Simulation summary

compound & space group & system & method & remark & result \\
\hline
PdGeSeS2 & C2/m & electrons & HSE06 + spin-orbit coupling & - & Seebeck coefficient at 300 K and a carrier concentration of 1e+18 cm⁻³ -477 μV K⁻¹; Seebeck coefficient at 300 K and a carrier concentration of 1e+19 cm⁻³ -282 μV K⁻¹; Seebeck coefficient at 300 K and a carrier concentration of 1e+20 cm⁻³ -117 μV K⁻¹; Seebeck coefficient at 300 K and a carrier concentration of 1e+21 cm⁻³ -50 μV K⁻¹ \\
tin(II) phenylphosphonate & Cc & holes & HSE06 + spin-orbit coupling & The holes are so heavy that they may hop rather than move in bands, which the calculation assumes & Seebeck coefficient at 300 K and a carrier concentration of 1e+18 cm⁻³ 727 μV K⁻¹; Seebeck coefficient at 300 K and a carrier concentration of 1e+19 cm⁻³ 529 μV K⁻¹; Seebeck coefficient at 300 K and a carrier concentration of 1e+20 cm⁻³ 330 μV K⁻¹; Seebeck coefficient at 300 K and a carrier concentration of 1e+21 cm⁻³ 136 μV K⁻¹ \\
perovskite YGaO3 & Pnma & electrons & r2SCAN + spin-orbit coupling & - & Seebeck coefficient at 300 K and a carrier concentration of 1e+18 cm⁻³ -398 μV K⁻¹; Seebeck coefficient at 300 K and a carrier concentration of 1e+19 cm⁻³ -207 μV K⁻¹; Seebeck coefficient at 300 K and a carrier concentration of 1e+20 cm⁻³ -66 μV K⁻¹ \\
Na$_{2}$CuP & Cmcm & mobile electrons & r2SCAN + spin-orbit coupling & The undoped crystal's own electrons and holes change the coefficient by 10 μV/K or more up to 10¹⁸ per cm³ at 900 K, and the second set's often at heavier doping and lower temperature too. Those values hang on the gap, and on giving electrons and holes the same relaxation time. r2SCAN usually makes a gap too narrow. HSE06 gives these bands a gap of 1.31 eV & Seebeck coefficient at 300 K and a carrier concentration of 1e+18 cm⁻³ -393 μV K⁻¹; Seebeck coefficient at 300 K and a carrier concentration of 1e+19 cm⁻³ -206 μV K⁻¹; Seebeck coefficient at 300 K and a carrier concentration of 1e+20 cm⁻³ -76 μV K⁻¹; Seebeck coefficient at 300 K and a carrier concentration of 1e+21 cm⁻³ -35 μV K⁻¹ \\